Compound & Space group & Case & Functional & Remark & Result \\
\hline
CIPS (CuInP2S6) & Cc & electrons & HSE06 + SOC & - & (S²σ/τ)_max at room temperature 3.0 ×10¹⁰ W/(m K² s); (S²σ/τ)_max at T = 600 K 7.0 ×10¹⁰ W/(m K² s); (S²σ/τ)_max at T = 900 K 12 ×10¹⁰ W/(m K² s) \\
rhombohedral LaAg3S3 & R-3, #148 & hole carriers & r²SCAN + SOC & - & (S²σ/τ)_max at room temperature 21 ×10¹⁰ W/(m K² s); (S²σ/τ)_max at T = 600 K 32 ×10¹⁰ W/(m K² s); (S²σ/τ)_max at T = 900 K 34 ×10¹⁰ W/(m K² s) \\
rhombohedral Ca2ZrSnO6 & R3, #146 & electron transport & HSE06 + SOC & - & (S²σ/τ)_max at room temperature 12 ×10¹⁰ W/(m K² s); (S²σ/τ)_max at T = 600 K 32 ×10¹⁰ W/(m K² s); (S²σ/τ)_max at T = 900 K 50 ×10¹⁰ W/(m K² s) \\
orthorhombic In2Ga3As3S3 & Pmm2, #25 & hole carriers & HSE06 + SOC & - & (S²σ/τ)_max at T = 600 K 14 ×10¹⁰ W/(m K² s); (S²σ/τ)_max at T = 900 K 24 ×10¹⁰ W/(m K² s) \\
CsOH & Pnma & holes & HSE06 + SOC & - & (S²σ/τ)_max at room temperature 34 ×10¹⁰ W/(m K² s); (S²σ/τ)_max at T = 600 K 44 ×10¹⁰ W/(m K² s); (S²σ/τ)_max at T = 900 K 44 ×10¹⁰ W/(m K² s) \\
trigonal CaMg2SbAs & P3m1, #156 & electron transport & HSE06 + SOC & - & (S²σ/τ)_max at room temperature 20 ×10¹⁰ W/(m K² s); (S²σ/τ)_max at T = 600 K 51 ×10¹⁰ W/(m K² s); (S²σ/τ)_max at T = 900 K 84 ×10¹⁰ W/(m K² s) \\
monoclinic CaAg2MgF6 & P2_1/c, #14 & electron transport & r²SCAN + SOC & - & (S²σ/τ)_max at T = 900 K 15 ×10¹⁰ W/(m K² s) \\
orthorhombic MgSnN2 & Pna2_1, #33 & electron transport & HSE06 + SOC & - & (S²σ/τ)_max at room temperature 1.8 ×10¹⁰ W/(m K² s); (S²σ/τ)_max at T = 600 K 5.0 ×10¹⁰ W/(m K² s); (S²σ/τ)_max at T = 900 K 9.0 ×10¹⁰ W/(m K² s) \\
trigonal Pr2O2S & P-3m1, #164 & electron transport & r²SCAN + SOC & - & (S²σ/τ)_max at room temperature 6.6 ×10¹⁰ W/(m K² s); (S²σ/τ)_max at T = 600 K 18 ×10¹⁰ W/(m K² s); (S²σ/τ)_max at T = 900 K 31 ×10¹⁰ W/(m K² s) \\
rhombohedral InAl3(BO3)4 & R32, #155 & electron transport & r²SCAN + SOC & - & (S²σ/τ)_max at room temperature 3.1 ×10¹⁰ W/(m K² s); (S²σ/τ)_max at T = 600 K 8.2 ×10¹⁰ W/(m K² s); (S²σ/τ)_max at T = 900 K 14 ×10¹⁰ W/(m K² s) \\
monoclinic SrCa3Hf4O12 & Pm, #6 & hole carriers & HSE06 + SOC & - & (S²σ/τ)_max at room temperature 11 ×10¹⁰ W/(m K² s); (S²σ/τ)_max at T = 600 K 20 ×10¹⁰ W/(m K² s); (S²σ/τ)_max at T = 900 K 24 ×10¹⁰ W/(m K² s) \\
monoclinic Ca2ZrSi4O12 & P2_1/m, #11 & electron transport & r²SCAN + SOC & - & (S²σ/τ)_max at room temperature 3.5 ×10¹⁰ W/(m K² s); (S²σ/τ)_max at T = 900 K 4.5 ×10¹⁰ W/(m K² s) \\
CaZn2(PO4)2 & P-1 & electrons & r²SCAN + SOC & - & (S²σ/τ)_max at room temperature 3.0 ×10¹⁰ W/(m K² s); (S²σ/τ)_max at T = 600 K 8.2 ×10¹⁰ W/(m K² s); (S²σ/τ)_max at T = 900 K 15 ×10¹⁰ W/(m K² s) \\
Li3SmBi2 & P-3m1 & electrons & r²SCAN + SOC & The undoped crystal's own electrons and holes change the coefficient by 10 μV/K or more up to 10²¹ per cm³ at 300 K, up to 10²¹ at 600 K and up to 10²¹ at 900 K, and the second set's often at heavier doping and lower temperature too. Those values hang on the overlap, and on giving electrons and holes the same relaxation time. r2SCAN can close a real gap. In the DFT code and without spin-orbit coupling, HSE06 gives these bands no gap & (S²σ/τ)_max at room temperature 8.3 ×10¹⁰ W/(m K² s); (S²σ/τ)_max at T = 600 K 24 ×10¹⁰ W/(m K² s); (S²σ/τ)_max at T = 900 K 39 ×10¹⁰ W/(m K² s) \\
triclinic C4H7N8NaO3 & P-1, #2 & hole carriers & HSE06 + SOC & The holes are so heavy that they may hop rather than move in bands, which the calculation assumes & (S²σ/τ)_max at room temperature 4.6 ×10¹⁰ W/(m K² s); (S²σ/τ)_max at T = 600 K 4.7 ×10¹⁰ W/(m K² s); (S²σ/τ)_max at T = 900 K 4.5 ×10¹⁰ W/(m K² s) \\
monoclinic InSbSe & Pm, #6 & electron transport & HSE06 + SOC & - & (S²σ/τ)_max at room temperature 8.2 ×10¹⁰ W/(m K² s); (S²σ/τ)_max at T = 600 K 27 ×10¹⁰ W/(m K² s); (S²σ/τ)_max at T = 900 K 48 ×10¹⁰ W/(m K² s) \\
monoclinic C6H4CdN4S2 & P2_1/m, #11 & electron transport & r²SCAN + SOC & The electrons are so heavy that they may hop rather than move in bands, which the calculation assumes & (S²σ/τ)_max at room temperature 8.3 ×10¹⁰ W/(m K² s); (S²σ/τ)_max at T = 600 K 9.0 ×10¹⁰ W/(m K² s); (S²σ/τ)_max at T = 900 K 7.8 ×10¹⁰ W/(m K² s) \\
monoclinic PtN2S2 & C2/m, #12 & hole carriers & r²SCAN + SOC & - & (S²σ/τ)_max at room temperature 31 ×10¹⁰ W/(m K² s); (S²σ/τ)_max at T = 600 K 47 ×10¹⁰ W/(m K² s); (S²σ/τ)_max at T = 900 K 62 ×10¹⁰ W/(m K² s) \\
cubic Mg6Bi2AsN & Fm-3m, #225 & hole carriers & HSE06 + SOC & - & maximum power factor divided by relaxation time at room temperature with a Seebeck coefficient magnitude of at least 100 μV/K 4.7 ×10¹⁰ W/(m K² s); maximum power factor divided by relaxation time at 600 K with a Seebeck coefficient magnitude of at least 100 μV/K 26 ×10¹⁰ W/(m K² s) \\
CsICl2 & R-3m & electrons & HSE06 + SOC & - & (S²σ/τ)_max at room temperature 28 ×10¹⁰ W/(m K² s); (S²σ/τ)_max at T = 600 K 51 ×10¹⁰ W/(m K² s); (S²σ/τ)_max at T = 900 K 52 ×10¹⁰ W/(m K² s) \\
cubic Cs2AgSbCl6 & - & hole carriers & HSE06 + SOC & - & maximum power factor divided by relaxation time at room temperature with a Seebeck coefficient magnitude of at least 100 μV/K 14 ×10¹⁰ W/(m K² s) \\
tetragonal SrSnTe2 & P4/mmm, #123 & electron transport & r²SCAN + SOC & The undoped crystal's own electrons and holes change the coefficient by 10 μV/K or more up to 10¹⁸ per cm³ at 600 K and up to 10¹⁹ at 900 K, and the second set's often at heavier doping and lower temperature too. Those values hang on the gap, and on giving electrons and holes the same relaxation time. r2SCAN usually makes a gap too narrow. HSE06 gives these bands a gap of 0.50 eV & (S²σ/τ)_max at room temperature 24 ×10¹⁰ W/(m K² s); (S²σ/τ)_max at T = 600 K 84 ×10¹⁰ W/(m K² s); (S²σ/τ)_max at T = 900 K 160 ×10¹⁰ W/(m K² s) \\
monoclinic YCo3O6 & C2/m, #12 & hole carriers & r²SCAN+U + SOC & - & (S²σ/τ)_max at room temperature 25 ×10¹⁰ W/(m K² s); (S²σ/τ)_max at T = 600 K 37 ×10¹⁰ W/(m K² s); (S²σ/τ)_max at T = 900 K 39 ×10¹⁰ W/(m K² s) \\
Cs2NaBiCl6 & Fm-3m & electrons & r²SCAN + SOC & - & (S²σ/τ)_max at room temperature 6.8 ×10¹⁰ W/(m K² s); (S²σ/τ)_max at T = 600 K 12 ×10¹⁰ W/(m K² s); (S²σ/τ)_max at T = 900 K 11 ×10¹⁰ W/(m K² s) \\